Calculations on Cd5Te4S (space group R3m) with r2SCAN+rVV10 yield a calculated direct band gap with SOC of 0.44 eV.